Calculated properties

r²SCAN predicts that Cd1 Hg4 S5 (C2) has a unit cell volume of 529.4 Å³, a number of formula units Z of 2 and a volume per atom of 26.47 Å³.
GFN1-xTB (tight binding) gives bronze-phase titanium(IV) oxide a unit cell volume (24 atoms) of 253.8 Å³ and a volume per atom of 10.58 Å³.
r2SCAN+U gives Ca1 Fe4 Mn4 O24 Sr7 (R3m) a unit cell volume (hexagonal axes) of 1344 Å³ and a number of formula units Z of 3.
GGA-PBEsol gives Br2 O2 Sm1 Y1 (Imma) a unit cell volume of 490.0 Å³ and a number of formula units Z of 4.
GGA-PBEsol gives Cu2 Si1 (Cmcm) a unit cell volume of 141.8 Å³ and a number of atoms in the cell of 12.
r²SCAN predicts that Ge1 Pd6 Pt2 (P-1) has a unit cell volume (Z = 1) of 134.5 Å³.
HISS gives Co2 Ge1 Mn1 (Fm-3m) (remark: doubtful) a unit cell volume of 220.9 Å³, a number of atoms in the cell of 16 and a volume per atom of 13.80 Å³.
r²SCAN gives Ge3 O20 Sn7 (Cmmm) a unit cell volume of 674.4 Å³ and a number of atoms in the cell of 60.
PET-OMAD-S (machine-learned potential) predicts that tungsten triselenide (WSe3) (Pbcm) has a unit cell volume of 616.5 Å³ and a number of atoms in the cell of 16.
r²SCAN gives Au3 Pd4 Zn1 (I4/mmm) a unit cell volume of 251.2 Å³ and a number of atoms in the cell of 16.
r²SCAN gives Al35 As36 P1 (P-3m1) a unit cell volume of 1302 Å³ and a number of formula units Z of 1.
r²SCAN gives Be4AlC3 (R-3m) a unit cell volume (hexagonal axes, 24 atoms) of 178.3 Å³.
BLYP gives marcasite-type OsP2 (Pnnm) a unit cell volume (Z = 2) of 94.62 Å³.
r²SCAN gives gadolinium oxide fluoride (GdOF) (R-3m) a unit cell volume (hexagonal axes) of 248.8 Å³ and a number of formula units Z of 6.
r2SCAN+rVV10 predicts that In1 P1 S2 Se2 (C2) has a unit cell volume of 311.3 Å³, a number of atoms in the cell of 12 and a volume per atom of 25.94 Å³.
vdW-DF gives C2 Hf1 Ta1 (P-4m2) a unit cell volume of 61.33 Å³, a number of atoms in the cell of 4 and a volume per atom of 15.33 Å³.